Simulation summary

Q: What does SG4 give for Ga6PNSb4 (C222, no. 21)?
A: The density of states within about 0.4 eV of the Fermi energy is 0.213 states/eV per atom.

Q: What does r2SCAN+rVV10 shifted to the HSE06 gap give for ordered SrTe0.5Se0.25S0.25 (P2/m, no. 10)?
A: The computed optical absorption onset relative to E_g is 0.66 eV, the threshold energy for direct absorption of 10 per micrometer is 3.44 eV, the direct-transition absorption coefficient α(589 nm) is 0.00 per μm and the ideal solar conversion efficiency of a 0.5 micron thick PV cell without phonon-assisted absorption is 2.8 %.

Q: What does r2SCAN+rVV10 give for P3121 Te(10-10) on P63/mmc MoTe2(0001)?
A: The ideal work of separation is 0.29 J m-2, the smallest cross-interface atomic separation is 3.54 Å and the dipole potential step across the interface is 0.07 eV.

Q: What does HSE06 hybrid DFT give for ordered Sr0.5Ba0.5F2 (R-3m, no. 166)?
A: The computed E_g (direct) is 8.790 eV.

Q: What does r2SCAN+rVV10 give for P63/mmc V2AlC (0001)/P21 HfZrO4 (102) [ferroelectric hafnia (210)] (remark: this method failed a lab check: work of separation)?
A: The ideal work of separation is 1.99 J m-2.

Q: What does r2SCAN meta-GGA give for B20 TcSi?
A: The highest phonon energy ħω_max is 55 meV.

Task: estimate the HSE06 hybrid DFT result for GeRuS (Pmn21, no. 31).
Answer: computed band gap 1.41 eV

Q: What does r2SCAN+rVV10 give for La3Y5Se8 (R-3m, no. 166)?
A: The La-5d N(E_F) per eV per La atom is 0.81, the La-4f N(E_F) per eV per La atom is 0.23, the Y-4d N(E_F) per eV per Y atom is 0.75 and the Se-4p N(E_F) per eV per Se atom is 0.072.

Task: estimate the r2SCAN+rVV10 result for NaSr2YSe4 (P2/m, no. 10).
Answer: formation energy from the elements -2.14 eV atom⁻¹

Task: estimate the r2SCAN meta-GGA result for Y6NiS4 (Cmcm, no. 63).
Answer: net magnetization 0.05 μB per atom

Q: What does r2SCAN meta-GGA give for InSb4Te7 (P-3m1, no. 164)?
A: The V/N is 33.4 A^3/atom.

Q: What does r2SCAN+rVV10 give for Rb3Ce2HoS6 (C2/m, no. 12)?
A: The separation of the two highest valence bands in the VBM spin channel is 0.00 eV and the energy spacing ΔE between the α- and β-spin valence-band tops is 2.03 eV.

Q: What does r2SCAN meta-GGA give for YBiO4 (C2/c, no. 15)?
A: The electron effective mass along c is 0.32 m_e, the effective mass of electrons along the crystallographic b axis is 0.42 m_e and the electron effective mass m* parallel to the reciprocal axis a* is 0.46 m_e.

Task: estimate the r2SCAN meta-GGA result for Sc2Ru3Sn (Cmmm, no. 65).
Answer: shortest Ru–Sn bond length 2.75 Å and shortest Sc–Ru bond length 2.75 Å

Q: What does r2SCAN meta-GGA give for PdSiF6 (R-3, no. 148)?
A: The T_C is 3.6 K, the mean-field critical temperature is 4.7 K, the Curie-Weiss temperature θ_CW is 4.7 K, the magnon bandwidth W is 1.7 meV, the spin stiffness D is 4.7 meV Å² and the micromagnetic exchange stiffness is 0.04 pJ/m.

Task: estimate the r2SCAN meta-GGA result for Pd3Zn (Pmmn, no. 59).
Answer: optical reflectivity R at 450 nm 55 %, optical reflectivity R at 550 nm 60 %, optical reflectivity R at 633 nm 62 % and optical reflectivity R at 650 nm 62 %

Q: What does r2SCAN meta-GGA give for CaCu2Al5 (Immm, no. 71)?
A: The ε′(633 nm) is 9.1 and the imaginary part of the dielectric constant at a wavelength of 633 nm is 33.

Q: What does r2SCAN meta-GGA give for Y2NiSn4 (Amm2, no. 38)?
A: The ε_2^inter(3 eV) is 16 and the ε_2^inter(5 eV) is 9.1.

Task: estimate the HSE06 hybrid DFT result for AgBiSn2S4 (P2/m, no. 10).
Answer: computed band gap 0.00 eV

Q: What does r2SCAN meta-GGA give for Pt4B3 (C2/c, no. 15)?
A: The ε′(633 nm) is -2.3 and the imaginary part of the dielectric constant at a wavelength of 633 nm is 22.

Q: What does Meep, on r2SCAN give for Fe6Ge2Si (P-62m, no. 189)?
A: The 193 nm extinction ratio as a wire-grid polarizer is 22.9 dB and the wire-grid polarizer transmittance at 193 nm is 30 %.

Q: What does BEEF-vdW give for B2AsSb (R3m, no. 160)?
A: The minimum optical phonon frequency ω_min at the Γ point (imaginary modes negative) is 81.34 cm-1.

Task: estimate the r2SCAN+U and HSE06 result for MgFeCrO4 (P4122, no. 91).
Answer: high-frequency dielectric constant 4.19, ε_0 − ε_∞ 7.05, refractive index n 2.05, optical birefringence 0.001, R (below E_g) 0.118 and α_e 9.13 Å³ per formula unit

Task: estimate the r2SCAN meta-GGA result for La2Pt4Ga5 (Fmmm, no. 69).
Answer: density of states at the Fermi level with spin-orbit coupling 0.31 per eV per atom